Calculated properties

Calculations on Ni6Pt5Mn [Cmmm] with DFT-PBEsol yield a conventional cell volume (Z = 2) of 302.5 Å³ and a volume per atom of 12.61 Å³.
Calculations on InBaNaP2 [P-4m2] with DFT (LDA) yield a volume of the conventional unit cell (Z = 1) of 158.5 Å³ and a volume per atom of 31.71 Å³.
With LAK, we obtain for Al2OsTi [F-43m] a volume of the unit cell of 233.4 Å³ and a number of atoms in the cell of 16.
With PET-MAD-S 1.6 (machine-learned potential), we obtain for NbTiO4 [Cmmm] a cell volume V of 133.1 Å³, a number of formula units Z of 2 and a volume per atom of 11.09 Å³.
Calculations on Ga2GeBi [I-42d] with DFT-PBEsol yield a volume of the unit cell (16 atoms) of 430.6 Å³.
Calculations on AlInAg2O2Se2 [P1] with MACE-MPA-0 (machine-learned potential) yield a unit cell volume of 168.9 Å³ and a number of formula units Z of 1.
Calculations on Ni2Pd [I4/mmm] with DFT-PBEsol yield a cell volume V of 71.31 Å³, a number of formula units Z of 2 and a volume per atom of 11.89 Å³.
With r2SCAN+rVV10, we obtain for TlRb3As2 [Ibam] a unit cell volume (24 atoms) of 884.4 Å³ and a volume per atom of 36.85 Å³.